Computed values

InBPAs in Pmm2 was studied in r²SCAN, where its density of states within about 0.2 eV of the Fermi level equals 0.195 states/eV per atom.
Au4PtSc5 in P4/mmm, No. 123 was studied in HSE03, where its density of states within about 0.2 eV of the Fermi level equals 0.497 states/eV per atom.
Within optB86b-vdW+U, Zr2ScN3 in P-3m1, No. 164 is found to have a density of states within about 0.2 eV of the Fermi level of 0.270 states/eV per atom.
NiPt2 in Cmcm, No. 63 was studied in PBEsol+SOC, where its density of states within about 0.2 eV of the Fermi level equals 1.559 states/eV per atom, its largest spin moment on one atom equals 0.616 μB and its largest orbital moment on one atom, in size equals 0.075 μB.